DFT results

AcNb$_{4}$O$_{6}$ (P4/mmm) by r²SCAN → conventional cell volume (11 atoms) 142.2 Å³
orthorhombic diantimony trioxide (Pccn) by r²SCAN → conventional cell volume 335.6 Å³, number of formula units Z 4
Nb2O5 (Ama2) by HSE → conventional cell volume (Z = 4) 631.8 Å³
Be2SiON2 (C2) by r²SCAN → conventional cell volume (Z = 16) 753.6 Å³, volume per atom 7.850 Å³